Task: estimate the PBEsol+DMFT result for orthorhombic Mg2NiO4 in Cmmm, orthorhombic.
Answer: largest local d moment surviving at long times in the paramagnet 0.000 Bohr magnetons and max. d-shell μ_inst 1.175 Bohr magnetons

Q: What does PBEsol+DMFT give for MnSe in P-3m1?
A: The largest local d moment surviving at long times in the paramagnet is 4.753 Bohr magnetons and the max. d-shell μ_inst is 4.779 Bohr magnetons.

Q: What does PBEsol+DMFT give for tetragonal TiZnGa2 in P4/mmm, tetragonal?
A: The largest local d moment surviving at long times in the paramagnet is 0.108 Bohr magnetons, the max. d-shell μ_inst is 1.661 Bohr magnetons and the quasiparticle mass enhancement factor m*/m_b is 1.128.

Task: estimate the PBEsol+DMFT result for cubic CsMnCl3 ((001) in-plane biaxial strain of +3%).
Answer: largest local d moment surviving at long times in the paramagnet 4.857 Bohr magnetons and max. d-shell μ_inst 4.871 Bohr magnetons

Task: estimate the PBEsol+DMFT result for pseudobrookite Ga2TiO5.
Answer: largest local d moment surviving at long times in the paramagnet 0.009 Bohr magnetons and max. d-shell μ_inst 1.163 Bohr magnetons

Task: estimate the PBEsol+DMFT result for tetragonal Nb4CuGa in I422, tetragonal.
Answer: largest local d moment surviving at long times in the paramagnet 0.120 Bohr magnetons, max. d-shell μ_inst 1.761 Bohr magnetons and quasiparticle mass enhancement factor m*/m_b 1.115

Q: What does PBEsol+DMFT give for orthorhombic Mn3PtPdNi7 in Pmmm, orthorhombic (P = 6 GPa)?
A: The largest local d moment surviving at long times in the paramagnet is 3.507 Bohr magnetons and the max. d-shell μ_inst is 3.678 Bohr magnetons.

Q: What does PBEsol+DMFT give for tetragonal Fe3Ni4Si in I4/mmm, tetragonal?
A: The largest local d moment surviving at long times in the paramagnet is 2.085 Bohr magnetons and the max. d-shell μ_inst is 2.502 Bohr magnetons.

Q: What does PBEsol+DMFT give for monoclinic PtFe4Ni3 in C2, monoclinic?
A: The largest local d moment surviving at long times in the paramagnet is 2.378 Bohr magnetons and the max. d-shell μ_inst is 2.677 Bohr magnetons.

Q: What does PBEsol+DMFT give for rhombohedral Y2MnCo3 in R-3m, rhombohedral?
A: The largest local d moment surviving at long times in the paramagnet is 2.513 Bohr magnetons and the max. d-shell μ_inst is 2.983 Bohr magnetons.

Q: What does PBEsol+DMFT give for FeBe3 in P4/mmm (+1.6% uniaxial strain along [110], other dimensions held) (remark: not the ground state)?
A: The largest local d moment surviving at long times in the paramagnet is 0.820 Bohr magnetons, the max. d-shell μ_inst is 1.690 Bohr magnetons and the quasiparticle mass enhancement factor m*/m_b is 2.433.

Q: What does PBEsol+DMFT give for trigonal TaTi2O6 in P-31m, trigonal (P-31m site ordering, fraction of unlike pairs = 67%)?
A: The largest local d moment surviving at long times in the paramagnet is 0.289 Bohr magnetons, the max. d-shell μ_inst is 1.242 Bohr magnetons and the quasiparticle mass enhancement factor m*/m_b is 1.474.

Task: estimate the PBEsol+DMFT result for Rh2Cu3Ni3Pd4 in I4/mmm.
Answer: largest local d moment surviving at long times in the paramagnet 0.625 Bohr magnetons and max. d-shell μ_inst 1.266 Bohr magnetons

Q: What does PBEsol+DMFT give for Cr substituting for Ni (site 1 of 2) in La4Ni3O8 in I4/mmm (1 in 6)?
A: The largest local d moment surviving at long times in the paramagnet is 3.677 Bohr magnetons and the max. d-shell μ_inst is 3.776 Bohr magnetons.

Q: What does PBEsol+DMFT give for orthorhombic MoPt2Si3 in Pmc21, orthorhombic?
A: The largest local d moment surviving at long times in the paramagnet is 0.072 Bohr magnetons and the max. d-shell μ_inst is 1.679 Bohr magnetons.

Task: estimate the PBEsol+DMFT result for trigonal W3TiC2Si2 in P3m1, trigonal.
Answer: largest local d moment surviving at long times in the paramagnet 0.018 Bohr magnetons, max. d-shell μ_inst 1.563 Bohr magnetons and quasiparticle mass enhancement factor m*/m_b 1.012

Q: What does PBEsol+DMFT give for tetragonal ZnMnAsO in P4mm, tetragonal?
A: The largest local d moment surviving at long times in the paramagnet is 4.610 Bohr magnetons and the max. d-shell μ_inst is 4.653 Bohr magnetons.

Q: What does PBEsol+DMFT give for orthorhombic PtRh3Al in Imm2, orthorhombic?
A: The largest local d moment surviving at long times in the paramagnet is 0.156 Bohr magnetons, the max. d-shell μ_inst is 1.298 Bohr magnetons and the quasiparticle mass enhancement factor m*/m_b is 1.190.

Q: What does PBEsol+DMFT give for MgYNi2Ga2 in P-3m1?
A: The largest local d moment surviving at long times in the paramagnet is 0.043 Bohr magnetons, the max. d-shell μ_inst is 0.969 Bohr magnetons and the quasiparticle mass enhancement factor m*/m_b is 1.151.

Q: What does PBEsol+DMFT give for tetragonal ScCoC2 in P4/nmm, tetragonal?
A: The largest local d moment surviving at long times in the paramagnet is 0.071 Bohr magnetons, the max. d-shell μ_inst is 1.417 Bohr magnetons and the quasiparticle mass enhancement factor m*/m_b is 1.189.

Q: What does PBEsol+DMFT give for TaNb2Si2 in P4/mbm?
A: The largest local d moment surviving at long times in the paramagnet is 0.051 Bohr magnetons, the max. d-shell μ_inst is 1.705 Bohr magnetons and the quasiparticle mass enhancement factor m*/m_b is 1.046.

Task: estimate the PBEsol+DMFT result for CaNiSiGe2 in I4mm (on the lattice of CaPtSiGe2).
Answer: largest local d moment surviving at long times in the paramagnet 0.033 Bohr magnetons, max. d-shell μ_inst 0.978 Bohr magnetons and quasiparticle mass enhancement factor m*/m_b 1.077

Q: What does PBEsol+DMFT give for Cd3Mn3Se4Te2 in P3m1 (on the lattice of Mg3Mn3Se4Te2)?
A: The largest local d moment surviving at long times in the paramagnet is 4.817 Bohr magnetons and the max. d-shell μ_inst is 4.835 Bohr magnetons.

Q: What does PBEsol+DMFT give for H_i^{0} in hexagonal TaWV2S8 in P-6m2, hexagonal (36-site supercell)?
A: The largest local d moment surviving at long times in the paramagnet is 0.564 Bohr magnetons and the max. d-shell μ_inst is 1.853 Bohr magnetons.

Task: estimate the PBEsol+DMFT result for Cu2Sb-type MnAlGe (ε_biax = -2.25% in the (001) plane, all other strains zero).
Answer: largest local d moment surviving at long times in the paramagnet 1.724 Bohr magnetons and max. d-shell μ_inst 2.429 Bohr magnetons

Q: What does PBEsol+DMFT give for Sb_Te (site 1 of 3) in trigonal ordered MoVS2.5Te1.5 in P3m1, trigonal (1-in-9 replacement)?
A: The largest local d moment surviving at long times in the paramagnet is 0.649 Bohr magnetons and the max. d-shell μ_inst is 1.925 Bohr magnetons.

Task: estimate the PBEsol+DMFT result for monoclinic NiPtO4 in P2/m, monoclinic.
Answer: largest local d moment surviving at long times in the paramagnet 0.095 Bohr magnetons and max. d-shell μ_inst 1.220 Bohr magnetons

Q: What does PBEsol+DMFT give for monoclinic Hf2VSe4Te2 in C2/m, monoclinic?
A: The largest local d moment surviving at long times in the paramagnet is 1.789 Bohr magnetons, the max. d-shell μ_inst is 2.336 Bohr magnetons and the quasiparticle mass enhancement factor m*/m_b is 2.669.

Q: What does PBEsol+DMFT give for trigonal KFeMo2O8 in P-3, trigonal?
A: The largest local d moment surviving at long times in the paramagnet is 4.655 Bohr magnetons and the max. d-shell μ_inst is 4.689 Bohr magnetons.

Q: What does PBEsol+DMFT give for cubic FeNi7 in Fm-3m, cubic?
A: The largest local d moment surviving at long times in the paramagnet is 2.649 Bohr magnetons and the max. d-shell μ_inst is 2.849 Bohr magnetons.

Task: estimate the PBEsol+DMFT result for RuAuZn2 in Fm-3m.
Answer: largest local d moment surviving at long times in the paramagnet 0.129 Bohr magnetons, max. d-shell μ_inst 1.342 Bohr magnetons and quasiparticle mass enhancement factor m*/m_b 1.225

Task: estimate the PBEsol+DMFT result for Mg_Mn (next to 4 Ge and 4 Mn) in inverse Heusler Mn2CoGe in F-43m, cubic (doped with 25% magnesium).
Answer: largest local d moment surviving at long times in the paramagnet 3.184 Bohr magnetons and max. d-shell μ_inst 3.393 Bohr magnetons